First-principles data

At the r2SCAN + spin-orbit coupling level, Tl₂Te₃ [C2/c] (remark: The undoped crystal's own electrons and holes change the coefficient by 10 μV/K or more up to 10¹⁸ per cm³ at 600 K and up to 10¹⁹ at 900 K, and the second set's often at heavier doping and lower temperature too. Those values, of which some even have their sign reversed, hang on the gap, and on giving electrons and holes the same relaxation time. r2SCAN usually makes a gap too narrow. HSE06 gives these bands a gap of 0.68 eV) shows an undoped conductivity-to-relaxation-time ratio in the third most conductive principal direction at room temperature of 7.1e-05 ×10¹⁸ per Ω m s, an undoped conductivity-to-relaxation-time ratio in the third most conductive principal direction at 600 K of 0.037 ×10¹⁸ per Ω m s and an undoped conductivity-to-relaxation-time ratio in the third most conductive principal direction at 900 K of 0.43 ×10¹⁸ per Ω m s.
According to rVV10, Nb₃SeTe₈ [C2/m] (remark: without LO-TO splitting) has a highest optical phonon frequency at Γ of 223 cm⁻¹.
According to r2SCAN+rVV10, Ni₂Cu₃Bi₃ [P4/mmm] has a volumetric mass density of 10.29 g/cm^3, an E_compound − E_competing phases of 234 meV atom⁻¹, an E_coh of 3.50 eV atom⁻¹ and a N(EF) of 0.56 per eV per atom.
According to r2SCAN+rVV10 shifted to the HSE06 gap, K₂Cr₂USe₆ [C2/m] has a calculated absorption onset relative to the band gap of 0.31 eV, a direct absorption onset at α = 10 μm⁻¹ of 2.65 eV, a 589 nm absorption coefficient due to k-conserving transitions of 3.0 per μm and a maximum theoretical PV efficiency for a 0.5-micrometer-thick absorber (direct absorption only) of 19.8 %.
According to r2SCAN+rVV10 with HSE06 band edges, rhombohedral RbLaS₂(101̄4) grown on cubic BaSnO₃(110) has a band offset VBM(RbLaS₂) − VBM(BaSnO₃) of 2.17 eV and a band offset CBM(RbLaS₂) − CBM(BaSnO₃) of 3.02 eV.
According to r2SCAN, MnPd₅Sn [P4/mmm] has a saturation magnetisation μ_0M_s of 0.44 T and a P(EF) of 3 %.
At the r2SCAN, for the best-conducting or the mean polarisation level, Zr₂S [Pnnm] (remark: above a zero of ε1 at 4.15 eV that is too damped to count) shows a ħω_p of the lowest plasmon (most conductive polarisation or polarisation average) of 19.52 eV.
According to HSE06 + spin-orbit coupling, electrons in the conduction band of ordered In₀.₂₅Al₀.₇₅BO₃ [R32] has a thermopower at room temperature for a doping level of 1e+18 cm⁻³ of -419 μV K⁻¹, a thermopower at room temperature for a doping level of 1e+19 cm⁻³ of -228 μV K⁻¹ and a thermopower at room temperature for a doping level of 1e+20 cm⁻³ of -77 μV K⁻¹.
According to HSE06, Rb₆U₂Mo₄O₂₁ [P1̄] has a calculated smallest direct gap of 4.16 eV, a calculated band gap including spin-orbit coupling of 3.78 eV and a calculated lowest direct bandgap including spin-orbit interaction of 3.78 eV.
At the HSE06 + spin-orbit coupling level, electrons in the conduction band of ordered Cu₃Ta₀.₅Nb₀.₅S₄ [P4̄m2] shows a peak thermoelectric power factor per relaxation time at room temperature of 11 ×10¹⁰ W/(m K² s), a peak thermoelectric power factor per relaxation time at 600 K of 25 ×10¹⁰ W/(m K² s) and a peak thermoelectric power factor per relaxation time at 900 K of 29 ×10¹⁰ W/(m K² s).
At the r2SCAN level, MnFe₂ [C2/m] shows a C46 of -9.2 GPa.
According to r2SCAN+rVV10, K₂AlRhSeS₃ [Cm] (superlattice with a 2 + 2 repeat) (remark: doubtful: it includes the strain energy of another functional's geometry) has a ΔHf of -1.17 eV atom⁻¹.
At the r2SCAN+rVV10 level, NaGdTe4 [P4/nbm] shows a separation of the two highest valence bands in the VBM spin channel of 0.58 eV.
At the r2SCAN level, CrON [C2/m] shows an energy above the hull (EAH) of 411 meV atom⁻¹, an E_coh of 4.84 eV atom⁻¹ and a volumetric mass density of 5.41 g/cm^3.
According to DD-r2SCANH with spin-orbit coupling, BaSb₂B₂O₇ [R32] has a calculated band gap of 4.47 eV.
According to HISS, the (110) PtAgCu₂ surface [P4/mmm] (7.9 Å slab) (remark: doubtful: it includes the strain energy of another functional's geometry) has an E_surf of 1.44 J m-2.